[r²SCAN+D3] glassy Se73Ge22Si5 (remark: a learned potential made the glass): per-atom formation energy = -0.174 eV/atom
[r²SCAN+D3] glassy Se63.2Ge21Te15.8 (remark: a learned potential made the glass): per-atom formation energy = -0.091 eV/atom